DFT results

Calculations on Nb2Mo4Co3Ru3 (Pmm2) (1 + 1 superlattice) with MACE-MPA-0 (machine-learned potential) yield a formation energy of 0.16 eV per atom.
Calculations on MgCoSb6 (Pmmm) with r2SCAN+rVV10 yield a formation energy of -0.05 eV per atom.
Calculations on orthorhombic ZrCoGe (Pnma, orthorhombic) with r²SCAN yield a formation energy of -0.67 eV per atom.
With GGA-PBE, we obtain for rock-salt TiN a formation energy of -1.71 eV per atom. As measured, TiN (Fm-3m) has a formation enthalpy of -336.2 kJ/mol (B1, 298 K).
With HSE, we obtain for NaCd2InSeS3 (Cm) a formation energy of -0.85 eV per atom.
Calculations on rhombohedral SrCaS₂ (R3̄m, rhombohedral) with r²SCAN yield a formation energy of -2.45 eV per atom.
Calculations on orthorhombic V₅Pt (Cmmm, orthorhombic) with DFT-LDA (remark: doubtful: it includes the strain energy of another functional's geometry) yield a formation energy of -0.27 eV per atom.
With r2SCAN+SOC, we obtain for tetragonal BaIrGe (P4/nmm, tetragonal) (remark: doubtful: it includes the strain energy of another functional's geometry) a formation energy of -0.66 eV per atom.